DFT results

rhombohedral PbBi3Fe3TiO12 (R3) | hybrid DFT (HSE06) | cell volume V (hexagonal axes, Z = 3): 760.9 Å³
pyrophyllite dehydroxylate (Al2Si4O11) | r²SCAN+D3(BJ) | volume of the conventional unit cell: 217.5 Å³ | number of formula units Z: 1 | volume per atom: 12.79 Å³
tetragonal Ti5MoSi2 (P-4m2) | DFT (r2SCAN) | cell volume: 121.5 Å³ | number of formula units Z: 1 | volume per atom: 15.19 Å³
NaBa4C12H8 (P3m1) | r²SCAN+rVV10 | conventional cell volume (25 atoms): 333.8 Å³